Calculated properties

crystal	space group	theory	highest infrared-active longitudinal optical mode frequency [cm^-1]
SnAl2O5	Cmcm, no. 63	DFT-r2SCAN	917
AlTlSe2	I4/mcm, no. 140	r2SCAN and r2SCAN+rVV10	378
LaPO4	P6222, no. 180	DFT-r2SCAN	1139
witherite (BaCO3)	-	DFT-r2SCAN	1532
TiCu4Se4	I-42m, no. 121	DFT-r2SCAN	339
SnZrSe4	Imm2, no. 44	r2SCAN and r2SCAN+rVV10	298
CuGdO3	R-3c, no. 167	r2SCAN and HSE06	664
Mn2Ca3Si3O12	I41/a, no. 88	r2SCAN+U and PBEsol+U	977